DFT results

crystal  space group  case  theory  remark  result  measured
Mg₈CuAg₂  No. 12  -  r²SCAN  -  ε_2^inter(3 eV) 5.2; ε_2^inter(5 eV) 1.3  -
Cr3Fe3GeAs2  P-62m  -  r²SCAN  -  K_0 89 GPa  -
NaPt₃O₄  No. 223  -  r²SCAN  -  unscreened Drude plasma energy 4.14 eV; solar absorptivity of the opaque material 58 %; visible light transmittance of a 10 nm film 43 %; average interband contribution to Im(ε) in the 800–2500 nm range 7.4  -
WIn₃₁P₃₂  No. 215  -  r²SCAN+rVV10  -  theoretical density 4.85 g/cc; energy relative to competing phases 46 meV/atom; cohesive energy of the solid 3.50 eV/atom; Fermi-level density of states 0.00 per eV per atom  -
Pd3P2S8  P-3m1  -  r²SCAN+SOC  -  n_i at 900 K 1.7e+16 per cm³  -
Ag₂MgSiO₄  No. 82  external pressure of 6 GPa  HSE  -  volume per atom 12.4 A^3/atom  -
2H-MoS₂  -  temperature: 300 K  r²SCAN+rVV10  -  frequency below which phonons contribute 50% of κ_L 105 1/cm; frequency below which phonons contribute 90% of κ_L 167 1/cm  -
Li₂AuIn  No. 216  hole transport  r²SCAN+SOC  The undoped crystal's own electrons and holes change the coefficient by 10 μV/K or more up to 10²⁰ per cm³ at 300 K, up to 10²¹ at 600 K and up to 10²¹ at 900 K, and the second set's often at heavier doping and lower temperature too. Those values, of which some even have their sign reversed, hang on the overlap, and on giving electrons and holes the same relaxation time. r2SCAN can close a real gap. HSE06 gives these bands no gap  thermoelectric power at 300 K and a carrier density of 1e+18 cm⁻³ 0 μV K⁻¹; thermoelectric power at 300 K and a carrier density of 1e+19 cm⁻³ 0 μV K⁻¹; thermoelectric power at 300 K and a carrier density of 1e+20 cm⁻³ 0 μV K⁻¹; thermoelectric power at 300 K and a carrier density of 1e+21 cm⁻³ 0 μV K⁻¹  -
tetragonal Zn₃P₂  -  -  SCAN  -  heat of formation -0.23 eV/atom  formation enthalpy -165.3 kJ/mol (298 K)
LiNb₃O₈  No. 63  n-type carriers  HSE06+SOC  -  thermoelectric power at 300 K and a carrier density of 1e+18 cm⁻³ -561 μV K⁻¹; thermoelectric power at 300 K and a carrier density of 1e+19 cm⁻³ -363 μV K⁻¹; thermoelectric power at 300 K and a carrier density of 1e+20 cm⁻³ -176 μV K⁻¹; thermoelectric power at 300 K and a carrier density of 1e+21 cm⁻³ -41 μV K⁻¹  -
Cu₂Co(AsO₄)₂  No. 2  -  r²SCAN+U  -  C44 43.2 GPa; C55 37.4 GPa; C66 64.0 GPa; C14 -13.6 GPa; C15 45.6 GPa; C16 -19.0 GPa  -
SrMg₃Zn₂  No. 191  -  r²SCAN  -  volume per atom 23.6 A^3/atom  -
ordered Hf₀.₇₅Zr₀.₂₅O₂  No. 115  under biaxial strain of -1% in the (001) plane  GLLB-SC  -  computed band gap E_g 7.65 eV  -
BiIrSe  P213  electrons  HSE06+SOC  -  thermoelectric power at 300 K and a carrier density of 1e+18 cm⁻³ -504 μV K⁻¹; thermoelectric power at 300 K and a carrier density of 1e+19 cm⁻³ -309 μV K⁻¹; thermoelectric power at 300 K and a carrier density of 1e+20 cm⁻³ -142 μV K⁻¹; thermoelectric power at 300 K and a carrier density of 1e+21 cm⁻³ -68 μV K⁻¹  -
Mg₆GeO₈  No. 225  V_Ge defect  HSE  -  transition level (3-/4-) above E_v 3.68 eV; transition level (3-/4-) below E_c 2.51 eV  -
LaAu2Sb  Pmmn  -  r²SCAN  -  theoretical density 11.2 g/cc  -
AlGaN₂ (0001)–Pd₃B interface  -  -  r²SCAN  -  interface energy 1.48 J/m^2  -
Lu₆CoBr₁₀  No. 2  -  r²SCAN+rVV10  -  zz component of the Co electric-field-gradient tensor in its principal axis system 10.7 ×10²¹ V/m²; asymmetry parameter of the electric field gradient at Co 0.11; magnitude of e²qQ/h at the Co site 109 MHz; highest zero-field quadrupole resonance frequency of the Co nuclei 23.3 MHz  -
LiGeBO₄  No. 82  -  r²SCAN  -  band-gap shift per unit pressure 42.1 meV/GPa; computed ∂E_g/∂(ln V) -4.11 eV; computed dE_g^dir/d ln V -2.99 eV; hydrostatic bulk modulus 97.7 GPa  -
alpha-BeO  -  -  optB86b-vdW  -  a-axis lattice constant 2.705 Å; c-axis lattice parameter 4.394 Å  a = 2.696, c = 4.379 Å (wurtzite)
Pb₄CdSe₂Te₃  No. 160  -  HSE  -  computed minimum vertical band gap 1.137 eV  -
CuAlSeTe  Cc  P substituting for Te, 1 in 10  HSE  doubtful: it includes the strain energy of another functional's geometry  ΔE_sub 1.27 eV  -
Ca₂YBiO₆  No. 146  -  r²SCAN  -  specific heat capacity at constant volume c_V (T = 298 K) 0.428 J/g·K  -
LuSBr  Pmmn  at 600 K  r²SCAN+rVV10  -  median v_g (heat carriers, lowest-κ direction) 0.73 km/s; median heat-carrier lifetime in the least thermally conductive direction 9.3 ps  -